When a N(O) center in TeO glass (atomic ratio Te:O = 33.3:66.7) is calculated with HSE06 hybrid DFT (remark: this method missed its lab check; a learned potential made the glass; only 3 of 6 sites gave a value), the trap level σ over sites (vertical transition +1 → 0, energies from E_v) is 0.22 eV and the trap level σ over sites (vertical transition 0 → +1, energies from E_v) is 0.31 eV.

We ran HSE06 hybrid DFT on Cl on O's site in amorphous Al2O3 (remark: this method missed its lab check; a learned potential made the glass; only 2 of 6 sites gave a value) and found that its trap level σ over sites (vertical transition 0 → +1, energies from E_v) is 0.21 eV.

We ran HSE06 hybrid DFT on a V(O) center in AlSiO glass (atomic ratio Al:Si:O = 25:12.5:62.5) (remark: this method missed its lab check; a learned potential made the glass; HSE06 spreads holes too much in silica; only 2 of 6 sites gave a value) and found that its trap level σ over sites (vertical transition +2 → +1, energies from E_v) is 0.07 eV.

When a Re(Ta) center in TaO glass (atomic ratio Ta:O = 28.6:71.4) is calculated with HSE06 hybrid DFT (remark: this method missed its lab check; a learned potential made the glass), the trap level σ over sites (vertical transition +2 → +1, energies from E_v) is 0.29 eV, the trap level σ over sites (vertical transition +1 → +2, energies from E_v) is 0.18 eV, the trap level σ over sites (vertical transition +1 → 0, energies from E_v) is 0.20 eV, the trap level σ over sites (vertical transition 0 → +1, energies from E_v) is 0.21 eV, the trap level σ over sites (vertical transition 0 → -1, energies from E_v) is 0.15 eV and the trap level σ over sites (vertical transition -1 → 0, energies from E_v) is 0.15 eV.